Calculated properties

Crystal & Symmetry & System & Method & Remark & Result \\
\hline
SnTeS4 & P2/m & - & rVV10 & - & softest optical mode frequency at q = 0 (negative if unstable) 62.65 cm⁻¹ \\
TiNiRuPt & #47 & - & r2SCAN & - & hydrostatic bulk modulus 212 GPa \\
BaAg12 & #139 & - & r2SCAN & - & reflectance at 450 nm 75 %; reflectance at 550 nm 81 %; reflectance at 633 nm 83 %; reflectance at 650 nm 83 % \\
C4H14MnN8O6 & #2 & (1 2 1)-oriented surface, outermost layer O, subsurface H & r2SCAN+rVV10 & - & direction-averaged surface stress (tensile positive) 0.5 N/m \\
Ca3C3S & #8 & - & r2SCAN & - & volume 19 Å3/atom \\
BaPuO2N & #123 & - & r2SCAN & - & 2p orbital population per O atom (occupied states) 4.8; mean energy of the filled oxygen 2p states measured from the valence band edge -3.48 eV; 2p orbital population per N atom (occupied states) 3.8; mean energy of the filled nitrogen 2p states measured from the valence band edge -2.58 eV \\
Fe25Ir2 & #160 & distant pair & HISS & doubtful: it includes the strain energy of another functional's geometry & energy change ΔE on forming the pair from isolated defects 1.460 eV \\
HfZr3S6Se2 & P3m1 & - & LDA & doubtful: it includes the strain energy of another functional's geometry & E_f -1.6 eV/atom \\
zirconium germanate & #88 & - & r2SCAN & - & E_f -2.8 eV/atom \\
MnAgAu2 & #119 & - & r2SCAN & - & Mn 3d contribution to N(EF) in states per eV per Mn atom 0.28; Ag 4d contribution to N(EF) in states per eV per Ag atom 0.048; Au 5d contribution to N(EF) in states per eV per Au atom 0.060 \\
BaFe2(P2O7)2 & #2 & - & r2SCAN+U and HSE06 & - & high-frequency dielectric constant 2.88; ionic part of the relative permittivity 5.53; refr. index 1.70; double refraction 0.041; reflectance R (hν < Eg) 0.067; electronic polarizability αe 26.1 Å³ per formula unit \\
Sc4SiPTe2 & #10 & - & r2SCAN & - & incompressibility 78 GPa \\
HfCrSi2C4 & #156 & - & MS-PBEl & - & volume 12 Å3/atom \\
ZrP2 & Pnma & - & r2SCAN & - & ħω_p 2.3 eV; square root of the mean-square Fermi velocity 0.53 ×10⁶ m/s; total density of states at EF (spin up + spin down) 0.12 per eV per atom; transport electron-phonon coupling constant 0.18; phonon energy at which the cumulative transport electron-phonon coupling reaches half its total 30 meV; phonon energy at which the cumulative resistivity at 77 K reaches 50% of its total 18 meV \\
lead(II) oxide & #62 & electrons in the conduction band & HSE06+SOC & - & absolute Seebeck coefficient S(T = 300 K) at doping level N = 1e+18 cm⁻³ -436 μV K⁻¹; absolute Seebeck coefficient S(T = 300 K) at doping level N = 1e+19 cm⁻³ -247 μV K⁻¹; absolute Seebeck coefficient S(T = 300 K) at doping level N = 1e+20 cm⁻³ -104 μV K⁻¹; absolute Seebeck coefficient S(T = 300 K) at doping level N = 1e+21 cm⁻³ -24 μV K⁻¹ \\
LaHgPb & #186 & - & r2SCAN & - & volume 29 Å3/atom \\
scandium oxyiodide & #12 & - & rVV10 & - & volume 23 Å3/atom \\
LaPt5Ga2 & #71 & - & r2SCAN & - & mean Bader basin volume V_Bader of La 20.4 Å^3; mean Bader basin volume V_Bader of Pt 19.7 Å^3; mean Bader basin volume V_Bader of Ga 11.3 Å^3 \\
O3-type sodium chromium disulfide & - & calculated at 600 K & r2SCAN & - & frequency ω at which the normalized cumulative κL of 100 nm grains reaches 50% 117 cm⁻¹; frequency ω at which the normalized cumulative κL of 100 nm grains reaches 90% 254 cm⁻¹ \\
ZrGeTeSe3 & Cmc21 & - & r2SCAN+rVV10 & - & energy above hull (E_hull) 43 meV per atom; crystal binding energy relative to isolated atoms 4.27 eV/atom; ρ_calc 5.42 g/cm^3; formation energy with SOC -0.825 eV/atom \\
wurtzite zinc sulfide & #186 & phosphorus-for-sulfur substitution, growth conditions giving the lowest defect formation energy & r2SCAN with HSE06 band edges & - & defect formation energy with EF halfway between the VBM and CBM 0.58 eV \\
Li4B3C5 & Cmm2 & - & r2SCAN & - & lowest principal value of ρe-ph at 300 K from the r2SCAN functional 4.87 micro-ohm cm \\
Be2Mg3Se5 & #160 & - & PBEsol & - & E_f -1.0 eV/atom \\
Sc2TaCo2 & #65 & - & PBEsol+DMFT & - & long-time d-shell moment in the paramagnet (maximum over sites) 0.321 μ_B; max. instantaneous d moment 1.469 μ_B; quasiparticle mass renormalization 1.300 \\
indium & #64 & - & r2SCAN & - & distance between nearest indium atoms 2.86 angstrom \\
Ni3GeB & #194 & - & r2SCAN & - & E_f -0.2 eV/atom \\
Cs2PaUS6 & #225 & - & r2SCAN+rVV10 & - & energy separation to the next valence band of the same spin 0.00 eV \\
NiIn2SnO6 & R3 & - & r2SCAN+U shifted to the HSE06 gap & - & refractive index for 589 nm light polarised normal to the c axis 2.08; nc(589 nm) 2.04 \\
W15MoB16 & C2 & (113) surface & r2SCAN & - & surface energy per unit area 2.4 J/m² \\
Nb8In & #139 & - & r2SCAN & - & Nb 4d contribution to N(EF) in states per eV per Nb atom 0.94; In 5s contribution to N(EF) in states per eV per In atom 0.032; In 5p contribution to N(EF) in states per eV per In atom 0.27 \\
Ti3N2 & #71 & neutral nitrogen vacancy defect, in the nitrogen-rich limit & r2SCAN & - & defect formation enthalpy ΔHf 4.3 eV \\
Ba5Pt2O9 & #150 & hydrogen at an interstitial site & r2SCAN with HSE06 band edges & - & (+/0) charge transition level above the VBM 2.10 eV; (+/0) charge transition level below the CBM 1.57 eV; (0/−) charge transition level above the VBM 2.11 eV; (0/−) charge transition level below the CBM 1.56 eV \\